Calculated properties

When Ra2SrF6 [I4/mmm] is calculated with hybrid DFT (HSE06), the cell volume V (Z = 2) is 359.1 Å³. We ran vdW-DF3-opt1 on CsNaS [P-6m2, hexagonal] and found that its unit cell volume is 93.32 Å³ and its number of formula units Z is 1.